Calculated properties

defect chalcopyrite HgGa2Te4 | ensemble Monte Carlo (on r2SCAN's valleys corrected by HSE06) | electron drift velocity vd at E = 20 kV/cm 0.803 10⁷ cm/s